Computed values

* Cs3K3P2 (space group R-3m): MACE-MPA-0 (machine-learned potential) bulk modulus B 8 GPa
* BiPtSe (space group P213): r2SCAN bulk modulus B 101 GPa
* PbNi5Ge (space group P4/mmm, #123): HSEsol bulk modulus B 182 GPa
* BiZr2P (space group R3m, #160): r2SCAN bulk modulus B 112 GPa
* MgSc2Te4 (space group Fd-3m): r2SCAN+rVV10 bulk modulus B 49 GPa
* YMnB (space group P4/nmm): r2SCAN+rVV10 bulk modulus B 80 GPa
* TaMgLaSrO6 (space group Pc, #7): r2SCAN bulk modulus B 149 GPa
* WTe3 (space group P21/c, #14): r2SCAN+rVV10 bulk modulus B 40 GPa